Calculated properties

At the r2SCAN level, ErCoC2 in Amm2 shows an energy below which phonons contribute half of the electrical resistivity at 77 K of 16 meV.
At the r2SCAN+U level, F6FeNa3 in P21/c, No. 14 shows a ΔE_hull of 0.0 meV atom⁻¹ and a density of 3.22 g cm⁻³.
According to r2SCAN, AlCsSSe in Ama2, No. 40 (+1% [001] uniaxial strain, lateral dimensions fixed) has a lowest optical-branch frequency at the BZ center (negative for an imaginary mode) of 27.94 cm^-1, an orientationally averaged electronic relative permittivity εr,∞ of 3.152 and a zero-frequency electronic refractive index (directional average) of 1.776.
According to r2SCAN shifted to the HSE06 gap, BiGaHf2Pd2 in I-42d, No. 122 has a RI at 589 nm (polarization ⊥ c) of 4.98 and an index of refraction along c at a wavelength of 589 nm of 5.40.
At the r2SCAN level, AlNb2Ni3 in P63/mmc, No. 194 shows a K0 of 204 GPa.
At the PBEsol level, a (11-20)-oriented Al2Co2Cu3 surface in R3m, No. 160 (6.5 Å slab) shows an electron work function of 4.41 eV.
According to r2SCAN+rVV10, a hexagonal AlN(10-10)/hexagonal Co(10-11) stack (remark: this method missed its lab check) has a film material's bulk static relative permittivity normal to the interface of 7.74 and a bulk ε∞,zz of the film material (z along the film normal) of 4.19.
At the r2SCAN level, L10 IrMn shows a plasma frequency ωp of 5.13 eV, a √⟨v_F²⟩ of 5.43 ×10⁵ m/s, a resistivity–mean free path product (ρλ) of 10.6 ×10⁻¹⁶ Ω m², a minimum plasma frequency of 4.18 eV, a maximum plasma frequency of 5.55 eV and a ρλ product along the best axis of 9.16 ×10⁻¹⁶ Ω m².